Computed values

crystal & space group & system & experimental value & method & remark & result \\
\hline
(0001) PbNbS$_2$ surface & P$\bar{3}$m1 & - & - & r²SCAN & - & surface energy per unit area 0.1 J m⁻² \\
La$_3$Zn$_2$Ag & P$\bar{3}$m1 & - & - & r²SCAN & - & D(E) averaged from about 0.4 eV below to about 0.4 eV above E$_F$ 0.945 states/eV per atom; mixing energy relative to LaZn and LaAg in the Pm$\bar{3}$m structure 7.807 meV atom⁻¹ \\
Gd$_3$B$_2$N$_3$ & Cmmm & - & - & r²SCAN & the magnetic order is undecided & magnetization M 0.0 μ_B/atom \\
B2 IrAl & Pm-3m & - & density 13.709 g/cm³ (X-ray) & r²SCAN & - & density ρ 13.58 g/cm³; energy relative to the most stable decomposition products -132 meV atom⁻¹; E$_{coh}$ per atom 6.40 eV per atom; Fermi-level density of states 0.18 per eV per atom \\
sample of CdTe grown at 1000 °C (anion share 0.25) with 10^19.3 Na and 10^18.8 Cl dopant atoms per cubic centimeter & - & - & - & VASP (PBEsol) & - & base-10 logarithm of the hole concentration per cm³ 11.21; log₁₀ of the solute saturation concentration in cm⁻³ 17.08; chemical potential excess over saturation 0.220 eV \\
ZrNb$_3$Si$_4$ & Pm & - & - & PET-MAD-S 1.6 (machine-learned potential) & - & bulk elastic modulus 176 GPa \\
B3 aluminum arsenide & - & +4.5% uniaxial strain along [001] & - & GFN1-xTB (tight binding) & - & minimum optical phonon frequency ω$_{min}$ at the Γ point (imaginary modes negative) 327.0 cm-1 \\
beryllium carbonate & R3c & - & - & HSE & - & calculated band gap E$_g$ 6.7 eV \\
KMn$_2$PS & I4mm & - & - & r²SCAN+rVV10 & - & maximum altermagnetic splitting ΔE$_{max}$ 0.85 eV; average altermagnetic spin splitting 0.403 eV; stabilization energy of the best altermagnetic state over the best non-altermagnetic state 4.8 meV per magnetic atom \\
NaCaSbO$_4$ & Pmc2$_1$ & - & - & r²SCAN & - & average volume per atom 13 Å³/atom \\
In$_3$ICl$_2$ & Cmcm & - & - & r²SCAN+rVV10 & - & average volume per atom 31 Å³/atom \\
ThTe$_2$Br$_2$ & C2/m & - & - & r²SCAN+rVV10 & - & splitting between the top two valence bands at the VBM 0.78 eV; smallest splitting between the lowest and next conduction bands near the conduction band minimum 1.03 eV; smallest separation ΔE$_{min}$ to the next band for near-edge hole states 0.66 eV; average effective mass of the heavier carrier 0.68 m₀; contrast in directionality between electrons and holes 10.6 \\